First-principles data

| crystal | symmetry | system | theory | substitution energy [eV] |
|---|---|---|---|---|
| hexagonal BaCu2Al3 | P6/mmm, No. 191 | Ni(Cu), 1/12 substitution | r²SCAN | -0.1 |